DFT-PBEsol predicts that Y4NiRh2Pd [R-3m] has a volume of the conventional unit cell (hexagonal axes) of 468.2 Å³ and a number of atoms in the cell of 24.

SevenNet-l3i5+D3(BJ) (machine-learned potential) predicts that HfMoWO8 [P3m1] has a volume of the conventional unit cell of 180.8 Å³ and a number of formula units Z of 1.

DFT-r2SCAN gives Cd4HgSSe4 [R3m] a volume of the conventional unit cell (hexagonal axes) of 848.0 Å³ and a number of formula units Z of 3.

r²SCAN+SOC gives In2Al2PAsSb2 [Cm] a volume of the conventional unit cell of 448.0 Å³ and a number of formula units Z of 2.

DFT-r2SCAN gives In3PdSc12 [P4/mmm] a volume of the conventional unit cell of 360.2 Å³, a number of atoms in the cell of 16 and a volume per atom of 22.51 Å³.

DFT-PBEsol predicts that Nb3HfCN3 [Pm-3m] has a volume of the conventional unit cell (8 atoms) of 86.65 Å³.

DFT (LDA) gives B2 RuAl [Pm-3m] a volume of the conventional unit cell (Z = 1) of 25.92 Å³.

DFT-r2SCAN gives zircon-type PaSiO4 a volume of the conventional unit cell (Z = 4) of 313.9 Å³.

DFT-PBEsol predicts that Ag3Pd [Pmmn] has a volume of the conventional unit cell (8 atoms) of 128.6 Å³.

DFT (LDA) gives Al3Zn [I4/mmm] a volume of the conventional unit cell of 123.0 Å³, a number of formula units Z of 2 and a volume per atom of 15.37 Å³.

DFT-r2SCAN predicts that Li2SrSiO4 [I-42m] has a volume of the conventional unit cell (16 atoms) of 177.8 Å³ and a volume per atom of 11.11 Å³.

DFT-r2SCAN predicts that RhNaGe [I-42m] has a volume of the conventional unit cell of 449.0 Å³, a number of atoms in the cell of 24 and a volume per atom of 18.71 Å³.